Task: estimate the r2SCAN result for TiBe5 (space group P6/mmm).
Answer: conventional cell volume 56.42 Å³ and number of atoms in the cell 6

Q: What does revTPSS give for Ca3AsBrCl2 (space group P4/mmm)?
A: The conventional cell volume (Z = 1) is 197.2 Å³ and the volume per atom is 28.17 Å³.